compound & symmetry & case & method & remark & result \\
\hline
In3AsTe3 & Cm & at 300 K & r2SCAN+rVV10 & - & lattice thermal conductivity κ$_{L}$ 2.3 W/(m K); lattice thermal conductivity without isotope scattering 2.3 W/(m K); lattice thermal conductivity including grain-boundary scattering (100 nm grains) 1.7 W/(m K); phonon thermal diffusivity D$_{ph}$ 1.9 mm²/s; volumetric heat capacity at constant volume 1.20 MJ/(m³ K); C$_{v}$-weighted anharmonic phonon linewidth as % of frequency 1.7 \\
orthorhombic La$_{3}$Y$_{3}$Au$_{4}$ & Amm2 & - & r²SCAN & - & closest Y–Au contact distance 2.99 Å; shortest Au–Au distance 3.08 Å; closest La–Au contact distance 3.15 Å \\
VHf2S2Se4 & C2 & - & r2SCAN+rVV10 & - & DOS within ~0.2 eV of E$_{F}$ 0.319 states/eV per atom; spin polarization around the Fermi energy 74.31 %; maximum spin magnetic moment on a single atom 1.404 μ_B \\
tetragonal Ca$_{2}$Ir$_{3}$CuSi$_{4}$ & P$\bar{4}$m2 & - & r²SCAN & - & N(E$_{F}$) 0.53 per eV per atom \\
triclinic AsTe & P$\bar{1}$ & - & r2SCAN+rVV10 & - & first moment of the normalized phonon density of states 121 cm^-1; Debye temperature from the mean phonon frequency 232 K; width of the widest forbidden frequency range between phonon bands 71 cm^-1; zero-point vibrational energy 22.5 meV per atom; specific heat at constant volume at 298 K 0.237 J/g·K \\
HfMoAl & Amm2 & - & r²SCAN & - & plasma frequency 2.39 eV; Fermi velocity v$_{F}$ (rms) 2.22 ×10⁵ m/s; ρ$_{0}$ × λ 20.9 ×10⁻¹⁶ Ω m²; minimum unscreened plasma frequency 2.28 eV; ħω_p (max) 2.45 eV; product of resistivity and electron mean free path along the most favourable axis 20.6 ×10⁻¹⁶ Ω m² \\
CuMn4InSe8 & F-43m & - & r²SCAN & - & net magnetization 1.14 Bohr magnetons per atom \\
monoclinic Ge$_{2}$PN$_{3}$ & P2$_{1}$ & - & PET-OMAD-S (machine-learned potential) & doubtful: it relaxed to a cell whose proportions differ from the given one's by over 8% & Hill shear modulus 63.15 GPa; VRH-averaged elastic modulus E 151.7 GPa; highest Γ-point phonon frequency of the simulation cell 947.5 cm^-1; GeN$_{2}$–GeP$_{2}$ mixing energy (Pa$\bar{3}$ endmembers as reference) 196.1 meV per atom; Poisson's ratio from the Hill-averaged bulk and shear moduli 0.201; polycrystalline longitudinal sound velocity 5.806 km s⁻¹ \\
ZrTiMoO6 & Pc & - & r2SCAN+U & - & rms displacement u$_{rms}$ of Zr along [100] at T = 298 K 0.072 Å; √⟨u_b²⟩ of Zr at 298 K 0.072 Å; u$_{rms}$,∥c(Zr, 298 K) 0.063 Å; rms displacement u$_{rms}$ of Ti along [100] at T = 298 K 0.070 Å; √⟨u_b²⟩ of Ti at 298 K 0.070 Å; u$_{rms}$,∥c(Ti, 298 K) 0.064 Å \\
tetragonal Ni$_{4}$Mn$_{3}$Fe & I4/mmm & - & r2SCAN-L & - & net magnetization 2.06 Bohr magnetons per atom \\
monoclinic PTeS$_{3}$ & P2$_{1}$/m & - & r2SCAN+rVV10 & - & G-modulus 14 GPa; Young's modulus 36 GPa \\
monoclinic Rb$_{2}$SrPbCl$_{6}$ & P2$_{1}$/c & - & r2SCAN+rVV10 & - & ΔE$_{hull}$ 35 meV per atom; cohesive energy of the solid 3.68 eV atom⁻¹; ρ 3.46 g/cm^3; formation energy with SOC -2.191 eV atom⁻¹ \\